First-principles data

| Crystal | Symmetry | Theory | Remark | Result |
|---|---|---|---|---|
| PbTe3 | P4/mmm, tetragonal | HSE06+D3 | - | volume of the unit cell (4 atoms) 125.4 Å³ |
| Pb2BiTaO6 | Pmm2 | r²SCAN+rVV10 | - | volume of the unit cell 165.4 Å³; number of formula units Z 1 |
| BaInGe | P3m1, trigonal | DFT-PBEsol | - | volume of the unit cell 91.56 Å³; number of atoms in the cell 3 |
| Zr3SnN2 | P63/mmc | DFT-r2SCAN | - | volume of the unit cell 185.3 Å³; number of atoms in the cell 12 |
| SrMnTiN3 | C2/m, monoclinic | DFT-r2SCAN | - | volume of the unit cell 301.7 Å³; number of formula units Z 4 |
| V2MoN3 | R32, rhombohedral | PET-MAD-S 1.6 (machine-learned potential) | - | volume of the unit cell (hexagonal axes, Z = 3) 162.9 Å³ |
| KLiBi2O6 | R3, rhombohedral | SevenNet-0+D3(BJ) (machine-learned potential) | - | volume of the unit cell (hexagonal axes) 415.5 Å³; number of formula units Z 3; volume per atom 13.85 Å³ |
| In6Ga6As2PSb9 | P1, triclinic | DFT-PBEsol | - | volume of the unit cell (Z = 1) 712.1 Å³; volume per atom 29.67 Å³ |
| Ag3Bi2 | C2/m, monoclinic | MACE-MPA-0 (machine-learned potential) | - | volume of the unit cell 241.9 Å³; number of atoms in the cell 10 |
| NaCu3O2 | R-3m, rhombohedral | DFT-PBE | - | volume of the unit cell (hexagonal axes) 269.9 Å³; number of atoms in the cell 18 |
| HfWTe8 | P422, tetragonal | SevenNet-0 (machine-learned potential) | - | volume of the unit cell 308.5 Å³; number of formula units Z 1; volume per atom 30.85 Å³ |
| Rh3SbTe5 | Pmn21, orthorhombic | r²SCAN+rVV10 | - | volume of the unit cell 423.7 Å³; number of formula units Z 2; volume per atom 23.54 Å³ |
| NaLiGeF6 | P312, trigonal | DFT-PBEsol | - | volume of the unit cell 109.8 Å³; number of formula units Z 1; volume per atom 12.20 Å³ |
| Fr3RbAg4 | Pmmm | DFT-HSE06 | - | volume of the unit cell 380.3 Å³; number of formula units Z 1 |
| AgMnAlTe3 | P1, triclinic | SevenNet-l3i5 (machine-learned potential) | - | volume of the unit cell (6 atoms) 189.0 Å³; volume per atom 31.50 Å³ |
| K2CuBr5 | I4mm, tetragonal | r²SCAN+rVV10 | - | volume of the unit cell (16 atoms) 489.6 Å³ |
| Cu2Te2Se5 | C2/m, monoclinic | r²SCAN+rVV10 | - | volume of the unit cell (Z = 2) 454.7 Å³ |
| LiSiP | Cmcm, orthorhombic | LAK | - | volume of the unit cell 217.2 Å³; number of atoms in the cell 12; volume per atom 18.10 Å³ |
| Hf2MoPt | Fm-3m | PET-OMAD-S (machine-learned potential) | - | volume of the unit cell 279.8 Å³; number of atoms in the cell 16 |
| TlCdInI2Br4 | C2 | DFT-PBEsol | - | volume of the unit cell (Z = 2) 643.2 Å³ |
| Pt2Co5NiGe4 | Fmm2, orthorhombic | DFT-r2SCAN | doubtful | volume of the unit cell (Z = 4) 629.2 Å³; volume per atom 13.11 Å³ |
| Y2RuTe2 | P-3m1, trigonal | r²SCAN+rVV10 | - | volume of the unit cell 139.9 Å³; number of atoms in the cell 5 |
| monoclinic Li2SnO3 | C2/c | DFT-r2SCAN | - | volume of the unit cell (48 atoms) 476.6 Å³ |
| La2PtSi3 | Imm2 | DFT-HSE06 | - | volume of the unit cell 259.1 Å³; number of atoms in the cell 12 |
| Ga5SbAs2Se3 | Pmm2, orthorhombic | DFT-PBEsol | - | volume of the unit cell 273.2 Å³; number of atoms in the cell 11 |
| WMoCrC3 | Amm2, orthorhombic | DFT-HSE06 | - | volume of the unit cell (12 atoms) 114.1 Å³ |
| Mg2Nb2O7 | C2/m | MS1 | - | volume of the unit cell (Z = 2) 298.2 Å³ |
| Mg4Zn3O7 | R-3m, rhombohedral | rigid-ion Morse (force field) | - | volume of the unit cell (hexagonal axes, 42 atoms) 391.4 Å³ |
| ZnTiAs2O6 | Pm, monoclinic | DFT-r2SCAN | - | volume of the unit cell (10 atoms) 136.2 Å³ |
| Cu2CdSiSSe3 | Cm, monoclinic | DFT-HSE06 | - | volume of the unit cell (16 atoms) 349.6 Å³ |
| GeBiSbSe4 | I-4m2, tetragonal | PET-OMAD-S (machine-learned potential) | - | volume of the unit cell (14 atoms) 362.5 Å³ |
| ordered GaSb0.25As0.75 | Cmc21, orthorhombic | DFT-HSE06 | - | volume of the unit cell (32 atoms) 777.7 Å³ |